rutile-type IrO$_2$ (101) covered by hexagonal BeO (10-10)
functional: r²SCAN+rVV10
remark: this method missed its lab check
ion-clamped dielectric constant of the film perpendicular to its plane: 2.95

Aea2 Si2CN4(100) on Fm-3m Ag(111)
functional: r²SCAN+rVV10
remark: this method missed its lab check
ion-clamped dielectric constant of the film perpendicular to its plane: 2.89

fcc Cu (100) covered by orthorhombic SrHfO$_3$ (010)
functional: r²SCAN+rVV10
remark: this method missed its lab check
ion-clamped dielectric constant of the film perpendicular to its plane: 4.09